DFT results

| compound | space group | system | theory | remark | result |
|---|---|---|---|---|---|
| thallium cadmium triiodide | Pnma, orthorhombic | - | r2SCAN+rVV10 | - | closest Cd–I contact distance 2.88 angstrom; closest Tl–I contact distance 3.54 angstrom |
| V6GaAl2 | P-1, triclinic | - | r2SCAN | - | number of electrons in occupied 3p states per Al atom 2.5; centre of gravity of the occupied Al 3p states with respect to the Fermi energy -3.28 eV |
| ZnMoF6 | C2/m | - | r2SCAN+U shifted to the HSE06 gap | - | calculated onset–gap separation (E_onset − E_gap) 2.74 eV; direct absorption onset at α = 10 μm⁻¹ 5.87 eV; 589 nm absorption coefficient due to k-conserving transitions 0.00 per μm; limiting efficiency of a 0.5-micrometre-thick solar cell based on the direct absorption spectrum 1.1 % |
| Li3CaVN3 | R-3, rhombohedral | - | r2SCAN | - | avg. Bader charge (Li) 0.86 e; avg. Bader charge (Ca) 1.50 e; avg. Bader charge (V) 1.48 e; avg. Bader charge (N) -1.85 e |
| Sr6Al7O16F | I-42d, tetragonal | O_i center | r2SCAN with HSE06 band edges | - | ε(+1/0) − E_v 0.70 eV; E_c − ε(+1/0) 4.56 eV |
| Ca3GaN3 | P4/mmm | - | PET-MAD-S 1.6 (machine-learned potential) | - | lowest zone-centre optic mode frequency (negative when imaginary) 111.9 cm^-1 |
| Td-MoTe2 contact to single-layer WS2 | - | - | r2SCAN+rVV10 | - | energy per unit area to separate the interface into unrelaxed slabs 0.270 J/m2; interface distance d 3.45 angstrom; contact work function 4.73 eV; vacuum-level shift ΔE_vac upon sheet adsorption 0.0634 eV |
| Li2TiO2 | R3m, rhombohedral | - | TASK | - | calculated E_g,dir^TASK − E_g,fund^TASK 0.46 eV |
| Co2IrNi2Al5 | Amm2, orthorhombic | - | PET-OMat-S (machine-learned potential) | - | mean atomic volume 12.3 Å3/atom |
| Mg2SnSiAs4 | I-4, tetragonal | - | r2SCAN | - | polycrystalline shear wave velocity 2.663 km s⁻¹; Debye temperature from elastic wave velocities 300.8 K |
| KMgTiCl6 | C2/c, monoclinic | - | HSE06 | - | maximum magnitude of the atomic-sphere moment μ(Ti) 0.83 Bohr magnetons |
| cubic yttrium oxyfluoride | F-43m, cubic | - | r2SCAN | - | stiffness coefficient c11 304 GPa; stiffness coefficient c12 82.2 GPa; stiffness coefficient c44 56.3 GPa |
| La5CoSb2 | Pbam | - | r2SCAN+rVV10 | - | plasma frequency ω_p 1.76 eV; root mean square (RMS) electron velocity on the Fermi surface 2.22 ×10⁵ m/s; ρ_0λ product 38.4 ×10⁻¹⁶ Ω m²; minimum plasma frequency 1.21 eV; ω_p,max 2.09 eV; ρλ product along the best axis 28.7 ×10⁻¹⁶ Ω m² |
| CsLiNpO3 | Cmcm | - | r2SCAN+U | - | magnetic moment per atom 0.00 μ_B/atom |
| Mg2FeO2(BO3) ludwigite | - | - | HSE06 | - | maximum magnitude of the atomic-sphere moment μ(Fe) 4.02 Bohr magnetons; maximum magnitude of the atomic-sphere moment μ(O) 0.25 Bohr magnetons |
| RbPdF5 | Imma, orthorhombic | - | HSE06 | - | calculated band gap E_g 2.08 eV |
| Ti4Mo3 | C2/m, monoclinic | - | r2SCAN | - | stiffness coefficient c11 237 GPa; stiffness coefficient c12 149 GPa; stiffness coefficient c13 126 GPa; stiffness coefficient c22 222 GPa; stiffness coefficient c23 114 GPa; stiffness coefficient c33 266 GPa |
| Fr2KErCl6 | Fm-3m, cubic | - | r2SCAN+rVV10 shifted to the HSE06 gap | 4f levels left out | refractive index extrapolated to infinite wavelength 1.67; high-frequency relative permittivity 2.77; refractive index n (λ = 589 nm) 1.69; constringence 45; direct absorption onset at α = 1 μm⁻¹ 6.62 eV; calculated onset–gap separation (E_onset − E_gap) 0.20 eV |
| TaNi4Cu | F-43m, cubic | - | r2SCAN | - | G-modulus 108 GPa; Young's modulus of elasticity 281 GPa; ν 0.30; theoretical density 11.3 g/cc; bulk modulus under hydrostatic loading 234 GPa; universal elastic anisotropy (A_U) 0.12 |
| CaNiAl2 | Cmcm, orthorhombic | - | r2SCAN | - | abs(C_Q) for Ni 8.63 MHz; highest-frequency Ni NQR line 4.71 MHz; aluminum electric field gradient (V_zz) 2.73 ×10²¹ V/m²; Al quadrupolar asymmetry parameter η_Q 0.07; abs(C_Q) for Al 9.69 MHz; highest-frequency Al NQR line 2.90 MHz |
| BaSc4SnSbTe4 | P2/m, monoclinic | - | r2SCAN | - | K_0 40 GPa |
| Ti4SnO10 | P-1, triclinic | conduction-band electrons | r2SCAN + SOC | - | thermoelectric power (TEP) at 900 K with doping of 1e+18 per cubic centimetre -774 μV K⁻¹; thermoelectric power (TEP) at 900 K with doping of 1e+19 per cubic centimetre -576 μV K⁻¹; thermoelectric power (TEP) at 900 K with doping of 1e+20 per cubic centimetre -379 μV K⁻¹; thermoelectric power (TEP) at 900 K with doping of 1e+21 per cubic centimetre -193 μV K⁻¹ |
| Tl2H2I3Br | Fmm2, orthorhombic | (001) plane strained biaxially by -0.5% | PBEsol | - | calculated band gap E_g 1.63 eV |
| Cu2Au2Zn7 | C2/m | - | r2SCAN | - | plasma frequency ω_p 6.63 eV; root mean square (RMS) electron velocity on the Fermi surface 11.0 ×10⁵ m/s; ρ_0λ product 13.1 ×10⁻¹⁶ Ω m²; minimum plasma frequency 6.31 eV; ω_p,max 6.83 eV; ρλ product along the best axis 12.2 ×10⁻¹⁶ Ω m² |